Hole carriers in Ba2InAlO5 in P6_3/mmc, hexagonal was studied in HSE06 + spin-orbit coupling, where its Seebeck coefficient at 300 K (doping 1e+18 per cm³) equals 691 μV/K, its Seebeck coefficient at 300 K (doping 1e+19 per cm³) equals 494 μV/K, its Seebeck coefficient at 300 K (doping 1e+20 per cm³) equals 307 μV/K and its Seebeck coefficient at 300 K (doping 1e+21 per cm³) equals 152 μV/K. Within r2SCAN + spin-orbit coupling, holes in NH4Al(CO3)(OH)2 in Pnma (remark: The holes are so heavy that they may hop rather than move in bands, which the calculation assumes) is found to have a highest power factor over relaxation time (300 K) of 7.8 ×10¹⁰ W/(m K² s), a highest power factor over relaxation time (600 K) of 11 ×10¹⁰ W/(m K² s) and a highest power factor over relaxation time (900 K) of 9.5 ×10¹⁰ W/(m K² s). PdNiAuIn in Pmmm, orthorhombic (-2% equibiaxial strain in (001)) was studied in PBEsol+DMFT, where its calculated band gap equals 0.00 eV. Within DD-RSH-CAM, a vacant oxygen site (Va(O)) in PX-phase lead(II) titanate (8h site at (0.26, 0.55, 0)) is found to have a transition level above valence band (+2/+1) of 2.76 eV. La2NiAu in Pmc2_1, orthorhombic was studied in r2SCAN, where its field gradient Vzz (Ni) equals -2.93 ×10²¹ V/m², its field gradient's asymmetry (Ni) equals 0.13, its quadrupole coupling size (Ni) equals 11.5 MHz and its highest NQR line (Ni) equals 5.75 MHz. CaAu5Ge2 in Immm was studied in r2SCAN, where its unscreened plasma energy of free electrons equals 4.94 eV, its least unscreened plasma energy over polarisations equals 4.85 eV, its lowest plasmon equals 11.98 eV, its plasmonic quality −ε1/ε2 at 633 nm equals 0.35, its sunlight absorbed by an opaque piece equals 38 % and its daylight through a 10 nm film equals 28 %. lithium cesium tungstate in Cc, monoclinic was studied in r2SCAN, where its calculated band gap equals 5.33 eV. Sc4In3AlN8 in R3m, rhombohedral was studied in PBEsol, where its shear modulus (Hill average) equals 120.9 GPa, its Young's modulus (Hill average) equals 303.0 GPa, its elastic constant C11 equals 391.4 GPa and its elastic constant C12 equals 125.6 GPa. Within r2SCAN, BaBe2(AsO4)2 in P-3m1, trigonal is found to have an energy above hull of 0.0 meV/atom, a cohesive energy of 5.20 eV/atom and a density of 3.95 g/cm³. Within r2SCAN, La4Ge3S12 in R3c, rhombohedral is found to have an elastic constant (C11) of 75.3 GPa, an elastic constant (C12) of 43.3 GPa, an elastic constant (C13) of 35.3 GPa, an elastic constant (C33) of 94.5 GPa, an elastic constant (C44) of 23.2 GPa and an elastic constant (C14) of 2.5 GPa. Tl3ScPu2Se6 in C2/m was studied in r2SCAN+rVV10, where its energy above hull equals 6 meV/atom, its cohesive energy equals 4.32 eV/atom, its density equals 7.88 g/cm³ and its formation energy with spin-orbit coupling equals -1.359 eV/atom. MgCdTe2 in P-4m2, tetragonal was studied in r2SCAN+rVV10, where its mean phonon frequency (Mg) equals 228 cm-1, its mean phonon frequency (Cd) equals 94 cm-1 and its mean phonon frequency (Te) equals 100 cm-1. Within r2SCAN, RuAu2Zn5 in I4/mmm, tetragonal is found to have a mean Bader charge (Ru) of -0.55 e, a mean Bader charge (Au) of -0.52 e and a mean Bader charge (Zn) of 0.32 e. PbAlO(AsO4) in C2/c, monoclinic was studied in r2SCAN shifted to the HSE06 gap, where its refractive index at long wavelengths equals 1.97, its electronic permittivity equals 3.88, its refractive index at 589 nm equals 2.01, its birefringence at long wavelengths equals 0.054, its birefringence at 589 nm equals 0.058 and its Abbe number equals 34. Within HSE06, NaCrTiS4 in Cm, monoclinic (under 2.5 GPa) is found to have a volume of 19.4 Å³/atom. Within r2SCAN, LaCN2Cl in P2_1/m, monoclinic is found to have an energy of formation of -1.49 eV/atom. Within r2SCAN + spin-orbit coupling, C18H6S3 in P2_1, monoclinic is found to have a valence spin splitting of 0.00 meV and a conduction spin splitting of 0.00 meV. BaMg3In9 in C2/m, monoclinic was studied in r2SCAN, where its field gradient Vzz (Ba) equals 1.22 ×10²¹ V/m², its field gradient's asymmetry (Ba) equals 0.43, its quadrupole coupling size (Ba) equals 6.94 MHz and its highest NQR line (Ba) equals 3.58 MHz. BaAgMgCl6 in C2 was studied in HSE06, where its sizes of the largest moments within atomic spheres (Ag) equals 0.43 μB and its sizes of the largest moments within atomic spheres (Cl) equals 0.12 μB. Within HSE06, hexagonal dilithium peroxide is found to have an electronic permittivity of 2.73, a refractive index of 1.65, a birefringence of 0.271, a reflectance below the gap of 0.060 and an electronic polarisability of 2.78 Å³ per formula unit. Within an optimally tuned hybrid (PBE-based), gallium(III) phosphate in I4_1, tetragonal is found to have a tuned share of exact exchange at short range of 35.1 % and a spread of the Wannier function that it's tuned on of 0.85 Å². Within r2SCAN, KHTeOF4 in P2_1, monoclinic is found to have a bulk over shear modulus of 2.31, a longitudinal sound speed of 3.04 km/s, a transverse sound speed of 1.59 km/s, a mean sound speed of 1.78 km/s, a Debye temperature of 213 K and a minimum lattice thermal conductivity of 0.56 W/(m K). Rb3Pa2UAs6 in C2/m was studied in r2SCAN+rVV10, where its net moment equals 0.08 μB/atom. Within r2SCAN + spin-orbit coupling, Cd4ZnO5 in I4, tetragonal (remark: The undoped crystal's own electrons and holes change the coefficient by 10 μV/K or more up to 10¹⁹ per cm³ at 300 K, up to 10²⁰ at 600 K and up to 10²⁰ at 900 K, and the second set's often at heavier doping and lower temperature too. Those values, of which some even have their sign reversed, hang on the gap, and on giving electrons and holes the same relaxation time. r2SCAN usually makes a gap too narrow. HSE06 gives these bands a gap of 1.05 eV) is found to have a undoped Seebeck coefficient (a, 300 K) of -168 μV/K, a undoped Seebeck coefficient (a, 600 K) of -87 μV/K, a undoped Seebeck coefficient (a, 900 K) of -67 μV/K, a undoped Seebeck coefficient (c, 300 K) of -263 μV/K, a undoped Seebeck coefficient (c, 600 K) of -98 μV/K and a undoped Seebeck coefficient (c, 900 K) of -60 μV/K.